According to r²SCAN, Nb3N2 in C2/c has a cell volume of 495.2 Å³ and a number of formula units Z of 8. At the HSE level, MnB2 in P63/mmc (remark: doubtful) shows a volume of the unit cell (12 atoms) of 102.5 Å³ and a volume per atom of 8.539 Å³. At the r²SCAN level, BeHg6Se5Te2 in R3m shows a unit-cell volume (hexagonal axes) of 1231 Å³ and a number of formula units Z of 3. According to rev-vdW-DF2, Y2AuCu in Fm-3m has a volume of the unit cell of 348.4 Å³ and a number of atoms in the cell of 16. According to r²SCAN, BaFe4P12 in Im-3 has a unit cell volume (Z = 2) of 489.9 Å³ and a volume per atom of 14.41 Å³. At the PET-MAD-S 1.6 (machine-learned potential) level, CdGeAsP in I212121 shows a unit cell volume (Z = 4) of 381.2 Å³. According to SCAN+rVV10, CuTi2Sb3 in P-4m2 has a unit cell volume of 115.3 Å³ and a number of atoms in the cell of 6. According to vdW-DF-cx, InBi in P4/nmm has a volume of the conventional unit cell of 117.5 Å³, a number of formula units Z of 2 and a volume per atom of 29.38 Å³.